First-principles data

We ran r2SCAN meta-GGA on La2Si4CN6 in Pnma and found that its hole mass (along b) is 1.3 m_e, its hole mass (along a) is 2.2 m_e and its hole mass (along c) is 3.0 m_e.